BaPb4Se5 (space group Immm)
functional: r2SCAN
unit cell volume: 618.1 Å³
number of formula units Z: 2

ScVC2 (space group R-3m)
functional: PET-MAD-S 1.6 (machine-learned potential)
unit cell volume (hexagonal axes): 125.9 Å³
number of formula units Z: 3

rock-salt InN (space group Fm-3m)
functional: PBE
unit cell volume: 103.8 Å³
number of atoms in the cell: 8
volume per atom: 12.97 Å³

CaThNb2O8 (space group C2)
functional: r2SCAN
unit cell volume: 313.0 Å³
number of formula units Z: 2

Sc2S2Se (space group R-3m)
functional: LDA
unit cell volume (hexagonal axes): 314.6 Å³
number of formula units Z: 3

CaCoF5 (space group Immm)
functional: PBEsol
remark: doubtful: it relaxed to a cell whose proportions differ from the given one's by over 8%
unit cell volume (Z = 2): 202.6 Å³
volume per atom: 14.47 Å³

Mg2RuGa (space group P6_3/mmc)
functional: r2SCAN
unit cell volume: 139.7 Å³
number of formula units Z: 2
volume per atom: 17.46 Å³

GeBiSbSe4 (space group R3m)
functional: rev-vdW-DF2
unit cell volume (hexagonal axes, Z = 3): 558.0 Å³

SrAg2GaAl (space group Imm2)
functional: PET-OMAD-S (machine-learned potential)
remark: doubtful: it relaxed to a cell whose proportions differ from the given one's by over 8%
unit cell volume (10 atoms): 212.8 Å³
volume per atom: 21.28 Å³

In5PSb4 (space group Imm2)
functional: PET-MAD-S 1.6 (machine-learned potential)
unit cell volume: 657.7 Å³
number of formula units Z: 2
volume per atom: 32.88 Å³

MnPdNi (space group C2/m)
functional: r2SCAN
unit cell volume (Z = 4): 160.5 Å³

LaMg4Pt2 (space group P4_2/mnm)
functional: r2SCAN
unit cell volume: 292.7 Å³
number of atoms in the cell: 14

Ba4Zr3PbO12 (space group Im-3m)
functional: BEEF-vdW
unit cell volume: 620.2 Å³
number of formula units Z: 2

molybdenum phosphide (space group P-6m2)
functional: HSE03
unit cell volume (2 atoms): 28.23 Å³

Ca7Ni4Sn13 (space group P4/m)
functional: r2SCAN
unit cell volume (24 atoms): 576.7 Å³

MgGa2GeN4 (space group I-4)
functional: PBEsol
unit cell volume: 184.4 Å³
number of formula units Z: 2

PbNbS2 (space group P-6m2)
functional: PBEsol
unit cell volume (4 atoms): 85.20 Å³

AlB2-type manganese diboride
functional: B3LYP
unit cell volume (3 atoms): 25.29 Å³

TiSnSi2O8 (space group P3)
functional: LDA
unit cell volume: 213.5 Å³
number of atoms in the cell: 12

niobium diselenide (space group I4_1/amd)
functional: MACE-MPA-0 (machine-learned potential)
unit cell volume: 267.0 Å³
number of atoms in the cell: 12

BaAg2HfSe4 (space group I222)
functional: r2SCAN
unit cell volume (16 atoms): 454.6 Å³

TiSn2SSe5 (space group P3m1)
functional: PBE+D3(BJ)
unit cell volume: 211.2 Å³
number of formula units Z: 1

V6OsSi (space group Pm-3)
functional: r2SCAN
unit cell volume: 105.0 Å³
number of atoms in the cell: 8

ScHfTi (space group P-6m2)
functional: r2SCAN
unit cell volume: 62.82 Å³
number of formula units Z: 1